hybrid DFT (HSE06) predicts that I-42d CdSnAs2(101) on I-42d CdSnP2(101), fit 3 (remark: not checked against measurements) has a valence offset (film less substrate) of 0.44 eV and a conduction offset (film less substrate) of -0.58 eV.
DFT (r2SCAN) gives 119Sn Mössbauer spectroscopy of LaYNi₄Sn₂ [P6̄m2, no. 187] an isomer shift against CaSnO3 or SnO2 (Sn) of 1.49 mm/s, a quadrupole splitting (Sn) of -1.21 mm/s, a field gradient Vzz (Sn) of 14.6 ×10²¹ V/m² and a field gradient's asymmetry (Sn) of 0.00.